Calculated properties

[derived from a search for surface states (r²SCAN+rVV10)] CuAl3P2Se2 (P-4m2): share of the crystal's semilocal gap that the face keeps = 99 %